Calculated properties

According to r2SCAN+U, double perovskite Tb2NiMnO6 (calculated at 300 K) has an a-axis κph within one 100 nm crystallite of 4.2 W m-1 K-1, a lattice contribution to the thermal conductivity along b within one grain of size 100 nm of 4.2 W m-1 K-1 and a lattice thermal conductivity κL of an individual 100 nm crystallite along the c axis of 4.4 W m-1 K-1. At the r2SCAN+U level, Sr10Fe5WMo4O30 in #2 shows a second-order elastic constant C44 of 55.0 GPa, a second-order elastic constant C55 of 85.9 GPa, a second-order elastic constant C66 of 55.6 GPa, a second-order elastic constant C14 of -5.8 GPa, a second-order elastic constant C15 of -4.5 GPa and a second-order elastic constant C16 of -0.7 GPa. At the r2SCAN+rVV10 level, Ba5Nb2O9(O2) in #15 shows a formation energy of -3.04 eV per atom. At the r²SCAN level, Ca3V2Cu2P4 in #164 (remark: The state that began with all its spins parallel has lost its moments, and lies 95 meV per spin above this order in r2SCAN, which is far less than parallel spins do in the model. So its spins don't follow the model, and none of these values can be relied on) shows a mean-field ordering temperature of 1240 K, a ΘCW of -1350 K and a magnon bandwidth of 357 meV. According to r2SCAN+rVV10, CaLa2Se4 in #10 has an occupation n_5d per La atom of 1.8, an occupation n_4f per La atom of 0.2, a centroid of the occupied La 4f PDOS (E_VBM = 0) of -1.00 eV, an occupation n_4p per Se atom of 4.8 and a centroid of the occupied Se 4p PDOS (E_VBM = 0) of -1.54 eV. According to GGA-PBEsol, PbCd4Te2Se3 in #8 has a CBM effective mass of 0.41 m0. According to PET-OMat-S (machine-learned potential), a bromine substitutional on sulfur (site 1 of 2) in ordered PbS0.6Se0.4 in #12 (on 1 of 9 sublattice sites) has a substitution energy of -0.36 eV. At the GGA-PBEsol level, PbGeAs2 in #122 (remark: doubtful: the cell is unstable against strain in DFT) shows a stiffness matrix element C11 of 103.3 GPa, a stiffness matrix element C12 of 58.58 GPa, a stiffness matrix element C13 of 35.45 GPa, a stiffness matrix element C33 of 32.92 GPa and a stiffness matrix element C44 of 10.64 GPa. At the LDA level, C2HgN2Se2 in #14 (ε_[010] = -1%, uniaxial) shows a calculated minimum direct band gap of 2.407 eV. According to r²SCAN, BaZnAlSi2 in #119 has a bulk modulus of 65 GPa. At the PET-MAD-S 1.6 (machine-learned potential) level, Zr2Pt6B in #225 shows an average volume per atom of 15.7 Å³/atom. According to r²SCAN, CuAl4(10-11) in #166 (9.7-Å-thick slab) has an average DOS within approximately ±0.2 eV of the Fermi level of 0.336 states/eV per atom.